DFT results

crystal; symmetry; functional; E_above_hull [meV/atom]; cohesive energy of the solid [eV/atom]; N(EF) [per eV per atom]; γ_band [mJ/(mol K²)]; density [g/cc]; formation enthalpy with spin-orbit coupling [eV/atom]
Fe2CoPt5; Pbam, #55; r²SCAN; 0.0; 5.60; 0.47; 8.88; 16.78; -0.279